Computed values

compound; symmetry; system; theory; work function [eV]
Ca3Ag3Al; C2/m; (2 0 -1) surface, top layer Ca, then Ca and Ag; r2SCAN; 2.71